Simulation summary

Compound & Symmetry & Method & Remark & Directional harmonic mean hole mass ⟨1/mh*⟩⁻¹ [m0] \\
\hline
BaCaMn₂O₆ & P6̄m2 & DFT (PBE) & doubtful: the gap is so narrow that the bands may be inverted & 2.884 \\